Simulation summary

Compound  Symmetry  Method  Mean spacing of neighbouring layers [Å]
HfPt2S3Se3  #8  HSE06+D3  5.907